- MgCd6SeTe6 [R3m]: r2SCAN0 volume of the conventional unit cell (hexagonal axes, 42 atoms) 1409 Å³
- CdSc<sub>2</sub> [Cmcm]: PET-OMat-S (machine-learned potential) unit cell volume 276.5 Å³, number of atoms in the cell 12